Calculated properties

ClH₂Pu (R3̄m) was studied in r2SCAN+rVV10 shifted to the HSE06 gap, where its onset of direct absorption at 1 per μm equals 3.33 eV, its computed onset above band gap equals 0.09 eV, its onset of direct absorption at 10 per μm equals 3.38 eV, its direct absorption at 589 nm equals 0.00 per μm and its efficiency of an ideal solar cell 0.5 μm thick by direct absorption equals 2.0 %.
AsF₆KNi (P3) was studied in r2SCAN+U shifted to the HSE06 gap, where its onset of direct absorption at 1 per μm equals 5.57 eV, its computed onset above band gap equals 0.04 eV, its onset of direct absorption at 10 per μm equals 6.68 eV, its direct absorption at 589 nm equals 0.00 per μm and its efficiency of an ideal solar cell 0.5 μm thick by direct absorption equals 0.0 %.
Within r2SCAN+rVV10 shifted to the HSE06 gap, CdC₂H₃PO₃·H₂O (Pmn2₁) is found to have an onset of direct absorption at 1 per μm of 5.50 eV, a computed onset above band gap of 0.03 eV, an onset of direct absorption at 10 per μm of 5.58 eV, a direct absorption at 589 nm of 0.00 per μm and an efficiency of an ideal solar cell 0.5 μm thick by direct absorption of 0.0 %.
Sr2Bi4Ti5O18 (P1) was studied in r2SCAN shifted to the HSE06 gap + SOC, where its onset of direct absorption at 1 per μm equals 4.31 eV, its computed onset above band gap equals 0.49 eV, its onset of direct absorption at 10 per μm equals 4.68 eV, its direct absorption at 589 nm equals 0.00 per μm and its efficiency of an ideal solar cell 0.5 μm thick by direct absorption equals 0.0 %.